DFT results

calcium rhodium arsenide Ca2Rh3As in R-3m, ε_biax = -1% in the (0001) plane
functional: PBEsol+DMFT
electronic heat capacity coefficient γ: 7.662 mJ/(mol K²)

Re2Co2Pd2GaAl in P-4m2
functional: PBEsol+DMFT
electronic heat capacity coefficient γ: 61.184 mJ/(mol K²)

NbCoNO in P4/nmm
functional: PBEsol+DMFT
electronic heat capacity coefficient γ: 8.112 mJ/(mol K²)

intermetallic MnGaIn in Amm2
functional: PBEsol+DMFT
electronic heat capacity coefficient γ: 49.32 mJ/(mol K²)

yttrium manganese nickel germanide Y2MnNi3Ge4 in C222
functional: PBEsol+DMFT
electronic heat capacity coefficient γ: 20.90 mJ/(mol K²)

B11 TiAu in P4/nmm, -1.6% uniaxial strain along [001]
functional: PBEsol+DMFT
electronic heat capacity coefficient γ: 2.948 mJ/(mol K²)

intermetallic TiAl3 in Fmmm
functional: PBEsol+DMFT
electronic heat capacity coefficient γ: 4.460 mJ/(mol K²)

intermetallic VPt in Pm-3m, in the TiPt lattice
functional: PBEsol+DMFT
electronic heat capacity coefficient γ: 36.66 mJ/(mol K²)

intermetallic V4PdZn in P4/mmm
functional: PBEsol+DMFT
electronic heat capacity coefficient γ: 22.050 mJ/(mol K²)

NiSn in P63/mmc
functional: PBEsol+DMFT
electronic heat capacity coefficient γ: 3.098 mJ/(mol K²)

ordered Hf0.5Ti0.5NiSi in Amm2, ε_biax = +1.5% in the (001) plane
functional: PBEsol+DMFT
electronic heat capacity coefficient γ: 4.707 mJ/(mol K²)

lanthanum nickel palladium nitride La4NiPdN4 in Cmmm
functional: PBEsol+DMFT
electronic heat capacity coefficient γ: 0.71 mJ/(mol K²)

V2Pt3S3Se7 in P3m1
functional: PBEsol+DMFT
electronic heat capacity coefficient γ: 107.47 mJ/(mol K²)

1T-NbS2 in P-3m1
functional: PBEsol+DMFT
electronic heat capacity coefficient γ: 5.388 mJ/(mol K²)
lab value: NbS2 (2H, P63/mmc): Sommerfeld coefficient 18 mJ/(mol K²) (approximate value)

VO2(R) (VO2)
functional: PBEsol+DMFT
electronic heat capacity coefficient γ: 20.790 mJ/(mol K²)

TaMoN2 in P2
functional: PBEsol+DMFT
electronic heat capacity coefficient γ: 4.148 mJ/(mol K²)

intermetallic WMoRhPt in Pmmm
functional: PBEsol+DMFT
electronic heat capacity coefficient γ: 7.708 mJ/(mol K²)

CsCl-type TiCo, ε_biax = +1% in the (110) plane
functional: PBEsol+DMFT
electronic heat capacity coefficient γ: 10.948 mJ/(mol K²)

intermetallic VFe2Pt2 in C2/m
functional: PBEsol+DMFT
electronic heat capacity coefficient γ: 51.25 mJ/(mol K²)

Ti3VS3Se5 in P3m1
functional: PBEsol+DMFT
electronic heat capacity coefficient γ: 17.14 mJ/(mol K²)

ZrCoZn in P-62m
functional: PBEsol+DMFT
electronic heat capacity coefficient γ: 8.208 mJ/(mol K²)

intermetallic RuPt3 in P4/nmm, at 10 gigapascals
functional: PBEsol+DMFT
electronic heat capacity coefficient γ: 14.448 mJ/(mol K²)

B11 TiAg in P4/nmm
functional: PBEsol+DMFT
electronic heat capacity coefficient γ: 1.884 mJ/(mol K²)

RbMoTeO6 in P312, ε_[0001] = +0.5%, uniaxial
functional: PBEsol+DMFT
electronic heat capacity coefficient γ: 7.533 mJ/(mol K²)